Q: What does r2SCAN+rVV10 give for PbTe (110) on KMgH3 (110)?
A: The work of separation is 0.56 J/m², the shortest distance across is 2.24 Å and the interface dipole is 0.69 eV.

Task: estimate the r2SCAN result for Cs2TlGaF6 (Fm-3m).
Answer: electron density of states mass 4.9 m_e, effective density of conduction states at 300 K 2.7e+20 per cm³, distance to the next conduction band 0.51 eV, hole mass 1.5 m_e, hole density of states mass 3.9 m_e and effective density of valence states at 300 K 1.9e+20 per cm³

Q: What does r2SCAN+U give for Zn4Ni5Te3O18 (C2/c)?
A: The net moment is 0.00 μB per atom.

Q: What does r2SCAN give for Ta2MnCo3 (R-3m)?
A: The nearest neighbours (Mn–Co) is 2.37 Å and the nearest neighbours (Ta–Co) is 2.74 Å.

Task: estimate the r2SCAN result for Y4Pt3Cu (Pm).
Answer: bulk modulus 99 GPa

Task: estimate the r2SCAN result for MgAg2Ga4 (Imm2).
Answer: unscreened plasma energy of free electrons 8.34 eV, least unscreened plasma energy over polarisations 6.86 eV, lowest plasmon 12.38 eV, plasmonic quality −ε1/ε2 at 633 nm 1.4, sunlight absorbed by an opaque piece 17 % and daylight through a 10 nm film 20 %

Task: estimate the r2SCAN+rVV10 result for Ca2CdSnBr8 (P2/m).
Answer: volume 31.8 Å³ per atom

Q: What does r2SCAN give for amorphous Si-Al-Ta-O (cation ratio Si:Al:Ta = 78:11:11) (remark: a learned potential made the glass)?
A: The formation energy is -2.926 eV/atom.

Q: What does r2SCAN give for TlErMo2O8 (P-3m1)?
A: The electron density of states mass is 4.8 m_e, the effective density of conduction states at 300 K is 2.6e+20 per cm³, the distance to the next conduction band is 0.00 eV, the hole mass is 1.8 m_e, the hole density of states mass is 2.2 m_e and the effective density of valence states at 300 K is 8.3e+19 per cm³.

Q: What does r2SCAN give for Ce2BiCuS5 (Pnma)?
A: The volume is 22.4 Å³ per atom.

Q: What does r2SCAN give for U3Cu3Sn4 (I-43d)?
A: The electrons per atom (filled shells, U 6d) is 2.9, the band centre from the Fermi level (filled shells, U 6d) is -2.61 eV, the electrons per atom (filled shells, U 5f) is 2.9, the band centre from the Fermi level (filled shells, U 5f) is -0.59 eV, the electrons per atom (filled shells, Cu 3d) is 9.6 and the band centre from the Fermi level (filled shells, Cu 3d) is -3.54 eV.

Q: What does r2SCAN+U+rVV10 give for TiBrCl2 (Amm2)?
A: The distance to the next valence band of its spin is 1.19 eV.